According to SCAN+rVV10, ZnHfO3 [R-3] (remark: doubtful: the cell isn't fully relaxed) has a directionally averaged hole effective mass (harmonic mean) of 1.566 m0.